Formula & Space group & Functional & Result \\
\hline
Ta2CdO6 & #12 & r2SCAN+rVV10 & unit cell volume 237.0 Å³; number of formula units Z 2 \\
ZrK2O3 & #62 & PET-OMAD-S (machine-learned potential) & unit cell volume (Z = 4) 419.8 Å³ \\
CuRhCoMo & #119 & PBEsol & unit cell volume (8 atoms) 99.98 Å³ \\
Al2Sc4O & #139 & PBEsol & unit cell volume 265.0 Å³; number of atoms in the cell 14 \\